First-principles data

intermetallic SrNi2Zn3 (P6/mmm, no. 191) by PBEsol+DMFT => Sommerfeld parameter γ 8.970 mJ/(mol K²)
Cm2CBr2 (P-3m1, no. 164) by r2SCAN+rVV10 => energy above the convex hull 33 meV per atom, cohesive energy (E_coh) 5.12 eV/atom, electronic density of states at the Fermi level N(E_F) 0.06 per eV per atom, γ_bare 0.18 ×10⁻⁴ k_B/K per atom, D_calc 8.87 g cm⁻³, M_tot 14 μB per formula unit
La6SiBi2Te3 (C2/m, no. 12) by r2SCAN+rVV10 => energy above the convex hull 14 meV per atom, cohesive energy (E_coh) 5.10 eV/atom, electronic density of states at the Fermi level N(E_F) 0.39 per eV per atom, γ_bare 11.0 mJ/(mol K²), D_calc 6.72 g cm⁻³, formation energy with SOC -1.523 eV/atom
Ba2Sr2Fe4O11 (Cmmm) by r2SCAN+U => energy above the convex hull 12 meV per atom, electronic density of states at the Fermi level N(E_F) 0.09 per eV per atom, γ_bare 4.2 mJ/(mol K²), D_calc 5.82 g cm⁻³
TiRhPdCu (Pmmm) by PBEsol => lowest zone-centre optic mode frequency (negative when imaginary) 143.3 cm⁻¹, mean linear thermal expansivity at room temperature 9.782 ppm/°C, overall Grueneisen parameter (T = 300 K) 2.118, heat capacity at room temperature under constant pressure 96.00 J/(mol K), entropy at 298.15 K 124.00 J/(mol K)
lithium hexahydridoplatinate(IV) (Li2PtH6) (Fm-3m, no. 225) by r2SCAN => vibrational entropy S_vib at T = 50 K 14.4 J/(mol K), vibrational entropy S_vib at T = 100 K 43.2 J/(mol K), vibrational entropy S_vib at T = 200 K 96.3 J/(mol K), vibrational entropy S_vib at T = 298 K 137.7 J/(mol K), vibrational entropy S_vib at T = 600 K 233.1 J/(mol K), vibrational entropy S_vib at T = 1000 K 323.1 J/(mol K)
intermetallic Zr2TaRh (P4/mmm, no. 123), (110)-oriented surface, 4.6 Å thick film by PBEsol+DMFT => Sommerfeld parameter γ 13.164 mJ/(mol K²)
intermetallic La2Pd3NiAl2 (P3m1, no. 156) by PBEsol+DMFT => Sommerfeld parameter γ 10.872 mJ/(mol K²)
Cs2RbPaSe4 (P2/m) by r2SCAN+rVV10 => C_V,m at 50 K 111.2 J/(mol K), C_V,m at 100 K 165.6 J/(mol K), C_V,m at 200 K 189.6 J/(mol K), C_V,m at 298 K 195.2 J/(mol K), C_V,m at 600 K 198.4 J/(mol K), C_V,m at 1000 K 199.2 J/(mol K)
calcium silver oxide CaAg2O4 (I4_1/a, no. 88) by r2SCAN => C_V,m at 50 K 21.0 J/(mol K), C_V,m at 100 K 58.8 J/(mol K), C_V,m at 200 K 111.3 J/(mol K), C_V,m at 298 K 137.9 J/(mol K), C_V,m at 600 K 163.8 J/(mol K), C_V,m at 1000 K 170.8 J/(mol K)
intermetallic TiPt3 (I4/mmm, no. 139) by PBEsol+DMFT => Sommerfeld parameter γ 5.324 mJ/(mol K²)
Sc4GeBr6 (Pbam, no. 55) by r2SCAN+rVV10 => energy above the convex hull 0.0 meV per atom, cohesive energy (E_coh) 4.39 eV/atom, electronic density of states at the Fermi level N(E_F) 0.40 per eV per atom, γ_bare 10.4 mJ/(mol K²), D_calc 3.86 g cm⁻³
intermetallic CoPtAl2 (P2_1, no. 4) by PBEsol+DMFT => Sommerfeld parameter γ 12.908 mJ/(mol K²)
scandium gallium titanium oxide Sc2GaTiO6 (R-3, no. 148) by PET-MAD, harmonic, on a structure that the potential relaxed and DFT didn't => upper-to-lower edge frequency ratio of the lowest phonon band gap (machine-learning potential, 1 if no gap) 1.02, zero-point vibrational energy (ZPVE) from a machine-learning interatomic potential 69.1 meV per atom, vibrational contribution to the entropy at T = 298 K (ML potential) 169 J/(mol K)
K2MnSe2 (Ibam) by r2SCAN+rVV10 => C_V,m at 50 K 53.5 J/(mol K), C_V,m at 100 K 94.0 J/(mol K), C_V,m at 200 K 115.0 J/(mol K), C_V,m at 298 K 120.5 J/(mol K), C_V,m at 600 K 123.5 J/(mol K), C_V,m at 1000 K 124.5 J/(mol K)
intermetallic Ba2Au4In3Ga (P-4m2, no. 115) by r2SCAN => energy above the convex hull 28 meV per atom, cohesive energy (E_coh) 3.40 eV/atom, electronic density of states at the Fermi level N(E_F) 0.54 per eV per atom, γ_bare 12.8 mJ/(mol K²), D_calc 9.58 g cm⁻³, formation energy with SOC -0.632 eV/atom